Calculated properties

With the learned potential PET-MAD, we obtain for SrCa(CO3)2 (R-3) an energy of the lowest competing structure found relative to the crystal (both relaxed with a machine-learned potential only) of 0.0 meV per atom.